First-principles data

When Ba3Sn2 [P43212] (at 600 K) is calculated with r²SCAN, the ω at 50% κph accumulation is 25 cm^-1 and the ω at 90% κph accumulation is 64 cm^-1.
We ran r²SCAN on α-Ga₂O₃ (T/K = 300) and found that its ω at 50% κph accumulation is 87 cm^-1 and its ω at 90% κph accumulation is 237 cm^-1.
When Ag1 Cd1 Cu1 S4 Si1 [I4̄] (T/K = 300) is calculated with r²SCAN, the ω at 50% κph accumulation is 27 cm^-1 and the ω at 90% κph accumulation is 66 cm^-1.
When epsilon-FeO(OH) [Pmn21] (at 300 K) is calculated with r2SCAN+U, the ω at 50% κph accumulation is 103 cm^-1 and the ω at 90% κph accumulation is 249 cm^-1.
We ran r2SCAN+U on Ce1 O4 P1 [P6₂22] (T/K = 300) and found that its ω at 50% κph accumulation is 54 cm^-1 and its ω at 90% κph accumulation is 153 cm^-1.
We ran r2SCAN+U on H2 K1 O6 P2 V1 [Cmc2₁] (T/K = 300) and found that its ω at 50% κph accumulation is 79 cm^-1 and its ω at 90% κph accumulation is 224 cm^-1.
When Au2 P4 Sr1 [Fddd] (T/K = 600) is calculated with r²SCAN, the ω at 50% κph accumulation is 78 cm^-1 and the ω at 90% κph accumulation is 227 cm^-1.
When Mg1 O4 Se1 [Cmcm] (T/K = 300) is calculated with r²SCAN, the ω at 50% κph accumulation is 90 cm^-1 and the ω at 90% κph accumulation is 219 cm^-1.